Calculated properties

r2SCAN+rVV10 gives the chalcopyrite magnesium silicon arsenide (110) surface in I-42d an E_vac − E_VBM of 5.5 eV.

PBEsol predicts that silver aluminum gallium selenide (Ag2AlGaSe4) in I-4 has a volume of 24 Å³ per atom.

r2SCAN gives silver selenide (AgSe2) in Pa-3 a principal EFG component Vzz at the Ag site of 0.87 ×10²¹ V/m², an asymmetry parameter of the electric field gradient at Ag of 0.00, a principal EFG component Vzz at the Se site of 38.4 ×10²¹ V/m² and an asymmetry parameter of the electric field gradient at Se of 0.00.

r2SCAN gives La2CuGeN in P21/m a plasma frequency of 2.00 eV, an RMS Fermi velocity of 3.05 ×10⁵ m/s, a bulk resistivity × electron mean free path of 40.5 ×10⁻¹⁶ Ω m², a smallest principal plasma frequency of 1.23 eV, a highest plasma frequency ωp in any direction of 2.85 eV and a ρ × λ (best axis) of 21.9 ×10⁻¹⁶ Ω m².

r2SCAN predicts that intermetallic TiFe4Ir in F-43m has a formation enthalpy of -0.2 eV/atom.

r2SCAN gives Gd3NCl6 in P-1 a mean phonon frequency ⟨ω⟩ for Gd atoms of 114 cm-1, a mean phonon frequency ⟨ω⟩ for N atoms of 484 cm-1 and a mean phonon frequency ⟨ω⟩ for Cl atoms of 163 cm-1.

r2SCAN predicts that intermetallic YHfZn4 in Pmmm has a plasma frequency of 4.49 eV, an RMS Fermi velocity of 4.62 ×10⁵ m/s, a bulk resistivity × electron mean free path of 12.2 ×10⁻¹⁶ Ω m², a smallest principal plasma frequency of 3.87 eV, a highest plasma frequency ωp in any direction of 5.45 eV and a ρ × λ (best axis) of 8.51 ×10⁻¹⁶ Ω m².

r2SCAN shifted to the HSE06 gap predicts that Li2ZnS2 in P3m1 has an ordinary index no at 589 nm (E ⊥ c) of 2.25 and a nc(589 nm) of 2.26.

r2SCAN gives lithium thulium zirconium sulfide (Li3Tm3ZrS8) in R-3m a m* of holes parallel to the (001) plane of 2.1 m_e and a c-axis hole effective mass of 0.51 m_e.

r2SCAN gives CaGeF4 in Amm2 an average atomic basin volume of calcium from Bader analysis of 11.8 Å3, an average atomic basin volume of germanium from Bader analysis of 14.7 Å3 and an average atomic basin volume of fluorine from Bader analysis of 14.4 Å3.

r2SCAN+U predicts that Mg3ZnV8O16 in C2 (at 300 K) has a median mean free path of heat-carrying phonons of 200 nm, a thermal-conductivity-weighted median phonon group velocity of 4.1 km s⁻¹ and a median relaxation time of heat-carrying phonons of 34 ps.

r2SCAN+U shifted to the HSE06 gap predicts that Ca2NbMoO6 in P21/c has a refractive index in the long-wavelength limit of 2.33, an ε_inf of 5.45, a RI at 589 nm of 2.59, an optical birefringence (λ → ∞) of 0.029, a refractive-index anisotropy at 589 nm of 0.049 and a direct absorption onset at α = 1 μm⁻¹ of 2.46 eV.

r2SCAN gives strontium gallium osmium oxide (Sr2GaOsO6) in Fm-3m an E_hull of 5 meV/atom, a cohesive energy of the solid of 5.45 eV/atom, a calculated density of 7.36 g/cm^3 and a formation energy per atom including spin-orbit coupling of -2.296 eV/atom.

r2SCAN+rVV10 with HSE06 band edges predicts that a mercury self-interstitial in ordered Hg0.75Cd0.25S in Pmn21 (remark: further charges may be stable) has a double donor level (+1/+2) above Ev of 0.87 eV, a double donor level (+1/+2) below Ec of 0.02 eV, a donor level (0/+1) above Ev of 0.89 eV and a donor level (0/+1) below Ec of 0.00 eV.

r2SCAN gives intermetallic Ba5Mg4Au4 in I4/m a DOS(EF) (with SOC) of 0.72 per eV per atom.

PBEsol predicts that sodium lithium thallium chloride (Na2LiTlCl6) in Fm-3m has a lowest zone-centre optic mode frequency (negative when imaginary) of -89.03 cm-1, an ε∞ (isotropic average) of 3.279, a long-wavelength index of refraction (isotropic average) of 1.811 and a birefringence (ne − no) of 0.000.

r2SCAN gives intermetallic SrMgZn in P-62m a magnetic moment on the strontium atom of 0.03 μB.

r2SCAN with HSE06 band edges gives samarium at the molybdenum position in aluminum molybdenum oxide (Al2MoO6) in P42/mnm (remark: further charges may be stable) a ZPL (e⁻ capture at q = -2) of 1.11 eV, a Franck–Condon shift for electron capture at charge -2 of 0.64 eV, a mean phonon energy of the q → q − 1 electron-capture transition with q = -2 of 67 meV, a lower-bound Huang-Rhys factor for capture of an electron by the defect with charge -2 of 9.7 and a classical electron capture barrier for charge state -2 of 0.09 eV.

r2SCAN gives intermetallic VPd3 in P63/mmc an average atomic basin volume of vanadium from Bader analysis of 10.0 Å3 and an average atomic basin volume of palladium from Bader analysis of 16.0 Å3.

r2SCAN predicts that intermetallic Co2AuSn4 in R-3m (external pressure of 2.5 GPa) has an a of 4.128 Å, a unit-cell edge length c of 26.95 Å, a calculated density of 9.893 g/cm^3 and an avg. NN distance rNN of 2.600 Å.

r2SCAN predicts that Ca3GeNi7Si in R3m has a volume of 15 Å³ per atom.

r2SCAN gives copper indium tungsten oxide (CuInW2O8) in C2/c (at a temperature of 600 K) a median group velocity of heat-carrying phonons along the direction of lowest thermal conductivity of 1.8 km s⁻¹ and a median relaxation time of heat-carrying phonons along the lowest-κ direction of 4.7 ps.

r2SCAN+U gives indium vanadium oxide (In2VO5) in Pna21 an In 5s orbital occupancy per atom of 0.6, an occupied In 5s band centre relative to the VBM of -6.35 eV, an In 5p orbital occupancy per atom of 0.7, an occupied In 5p band centre relative to the VBM of -4.70 eV, a V 3d orbital occupancy per atom of 2.9 and an occupied V 3d band centre relative to the VBM of -3.94 eV.

PBEsol predicts that neutral interstitial oxygen in intermetallic HfPtCuIn in F-43m (32-atom supercell, referenced to the pure elements) has a defect formation energy of -1.4 eV.

HSE06 predicts that Br4OTlU in C2/m has a calculated smallest direct gap of 2.78 eV.

r2SCAN predicts that calcium lanthanum fluoride (CaLa2F8) in C2/m has a calculated electronic band gap of 7.0 eV.

HSE06 gives lanthanum zirconium oxide (La2ZrO5) in Pnma an ε_inf of 3.98, a refr. index of 2.00, a birefringence magnitude of 0.021, a sub-bandgap reflectance of 0.110 and an electronic dipole polarizability of 14.9 Å³ per formula unit.

MS2 predicts that CaClNaSe in R3m (remark: doubtful) has a hole eff. mass (directional harmonic avg.) of 0.998 m_e.

r2SCAN gives SrPd2Al8 in C2/m an elastic tensor component C11 of 142 GPa, an elastic tensor component C12 of 57.7 GPa, an elastic tensor component C13 of 63.8 GPa, an elastic tensor component C22 of 182 GPa, an elastic tensor component C23 of 46.9 GPa and an elastic tensor component C33 of 167 GPa.

r2SCAN with HSE06 band edges gives antisite fluorine on the oxygen sublattice in BaF4GeO in Pbcm a zero-phonon line for hole capture in charge state -1 of 4.12 eV, a Franck-Condon shift dFC for capture of a hole by a center of charge -1 of 2.09 eV, an avg. phonon energy (h⁺ capture at q = -1) of 48 meV, a HR factor S, lower limit (h⁺ capture, charge state -1) of 43.3, a classical barrier for nonradiative hole capture in charge state -1 of 0.50 eV and an emission peak energy for radiative hole capture in charge state -1 of 2.03 eV.

HSE06 + SOC gives holes in Ga7BN8 in Cm a largest ratio of power factor to scattering time at 300 K with a thermopower of at least 100 μV/K in magnitude of 12 ×10¹⁰ W/(m K² s).

r2SCAN predicts that C3Ca2K2O9 in R3 has an ωLO,max of 1531 cm-1.